{"compound": "delafossite YCuO2", "space_group": "R-3m", "method": "HSE06 hybrid DFT", "formation energy [eV per atom]": -2.54}
{"compound": "I41/amd Mo2N(100) on R-3m Al4C3(0001)", "method": "r2SCAN+rVV10 with HSE06 band edges", "remark": "this method failed a lab check: a barrier's change between two metals on one substrate", "electron barrier [eV]": 0.61, "hole barrier [eV]": 1.53}
{"compound": "Ni₂Pd₃", "space_group": "No. 129", "method": "r2SCAN meta-GGA", "net magnetic moment [μB per atom]": 0.54}
{"compound": "interstitially incorporated Na at the SiO₂/Si(110) boundary, abrupt interface structure", "system": "sheet concentration of 1.59×10¹⁴ atoms/cm²", "method": "r2SCAN meta-GGA", "remark": "a lone dopant may differ; an idealized interface; this method failed its lab check", "segregation energy (from the interior of Si) [eV]": -2.55}
{"compound": "TaVGa₂", "space_group": "No. 38", "method": "r2SCAN+SOC", "volume [Å³ per atom]": 15.3}
{"compound": "I-4 InPS4(100) on Fm-3m MgO(100)", "method": "r2SCAN+rVV10", "work of separation [J/m²]": 0.229, "shortest distance across [Å]": 2.83, "interface dipole [eV]": 0.0781}
{"compound": "KNaZnSe2", "system": "(001) film, about 8 Å thick (on the ordered crystal's own axes), with O for the outermost Se", "method": "r2SCAN meta-GGA", "ionization potential [eV]": 4.09}
{"compound": "PbRh2(SeO3)4", "space_group": "P1", "method": "r2SCAN meta-GGA", "mean Bader charge (Pb) [e]": 1.54, "mean Bader charge (Rh) [e]": 1.47, "mean Bader charge (Se) [e]": 2.04, "mean Bader charge (O) [e]": -1.05}